Within HSE06, SnCl4·2H2O (Pbcn) is found to have a calculated band gap of 4.28 eV.